Crystal, Symmetry, Case, Theory, Result, measured
AlB2GaN4, R3m, -, r2SCAN meta-GGA, mean electron effective mass 0.41 m_e, -
B3N4Sc, P-43m, -, DFT (PBEsol), shear modulus (Hill average) 70.01 GPa; Young's modulus (Hill average) 193.4 GPa; elastic constant C11 400.9 GPa; elastic constant C12 207.4 GPa; elastic constant C44 56.24 GPa, -
Ba2CaSeO6, Fm-3m, electrons, r²SCAN + SOC, Seebeck coefficient at 900 K (doping 1e+18 per cm³) -584 μV/K; Seebeck coefficient at 900 K (doping 1e+19 per cm³) -387 μV/K; Seebeck coefficient at 900 K (doping 1e+20 per cm³) -209 μV/K; Seebeck coefficient at 900 K (doping 1e+21 per cm³) -111 μV/K, -
BaInAuGe2, I4mm, "Bi substituting for Ge, 1 in 10", HSE12s, density of states within about 0.4 eV of the Fermi level 0.310 states/eV per atom, -
AuCu3, I4/mmm, -, r2SCAN meta-GGA, formation energy 0.0 eV/atom, AuCu3 (phase not stated): formation enthalpy = -6.84 kcal/mol (298.15 K)
Cu4FePt5, P4/mmm, -, r2SCAN meta-GGA, resistivity times mean free path along worst axis 58.2 ×10⁻¹⁶ Ω m², -
GeRb4Se6Sn, P1, -, HSE06 hybrid DFT, calculated band gap 2.8 eV, -
perovskite BaO3Sn, -, -, r2SCAN meta-GGA, mean longitudinal polar phonon 58 meV, -